Simulation summary

monoclinic Pb2HfTiO6 in P21/c, monoclinic | GGA-PBEsol | unit-cell volume 257.3 Å³ | number of formula units Z 2
NaIn in Pm-3m | GGA-PBE | conventional cell volume (Z = 1) 54.63 Å³ | volume per atom 27.31 Å³
BaVO3 in Pm-3m | r²SCAN+U+rVV10 | volume of the conventional unit cell (Z = 1) 60.55 Å³
orthorhombic InGaS2Se in Cmc21, orthorhombic | r²SCAN+D3(BJ) | unit-cell volume 466.6 Å³ | number of formula units Z 4
hexagonal BaCuBi in P-6m2, hexagonal | PET-MAD-S 1.6 (machine-learned potential) | cell volume 92.39 Å³ | number of atoms in the cell 3
tetragonal SiGe in P4322, tetragonal | r²SCAN | volume of the unit cell 170.7 Å³ | number of atoms in the cell 8
monoclinic Ga6NSb5 in Cm, monoclinic | GGA-PBEsol | unit cell volume (24 atoms) 600.1 Å³
cubic Ta3Pt in Pm-3n, cubic | GGA-PBEsol | unit-cell volume 135.5 Å³ | number of atoms in the cell 8
rhombohedral Sn7Si2C in R3m, rhombohedral | SOGGA | unit-cell volume (hexagonal axes) 829.0 Å³ | number of atoms in the cell 30
orthorhombic ZrSn3O8 in Pmmm, orthorhombic | PET-OMAD-S (machine-learned potential) | unit cell volume (12 atoms) 148.0 Å³
Pd2CuIn in P3m1 | PET-MAD-S 1.6 (machine-learned potential) | unit cell volume 63.76 Å³ | number of atoms in the cell 4
tetragonal Ba2Cr2OSe2F2 in I4/mmm, tetragonal | r²SCAN | unit cell volume (18 atoms) 348.3 Å³
antifluorite magnesium silicide | PET-OMAD-S (machine-learned potential) | volume of the unit cell 252.7 Å³ | number of atoms in the cell 12
rhombohedral Sb3As in R-3m, rhombohedral | r²SCAN | cell volume V (hexagonal axes) 708.6 Å³ | number of formula units Z 6
monoclinic CaLaCuAsP in Cm, monoclinic | PET-OMAD-S (machine-learned potential) | cell volume V (Z = 6) 723.2 Å³
cubic ZnHg3Se4 in P-43m, cubic | Stillinger-Weber (force field) | cell volume V 213.9 Å³ | number of formula units Z 1